When orthorhombic ScHfNO$_{2}$ (I2$_{1}$2$_{1}$2$_{1}$) is calculated with HSE06 hybrid DFT, the ΔH$_{f}$ is -2.9 eV atom⁻¹.
We ran rVV10 on Bi2Sb2SSeTe4 (Cm) and found that its ΔH$_{f}$ is -0.2 eV atom⁻¹.
When gamma-TaNO is calculated with BLYP (remark: doubtful: it includes the strain energy of another functional's geometry), the ΔH$_{f}$ is -2.0 eV atom⁻¹.
We ran r2SCAN meta-GGA on tetragonal TiTaSb (I4/mmm) and found that its ΔH$_{f}$ is -0.4 eV atom⁻¹.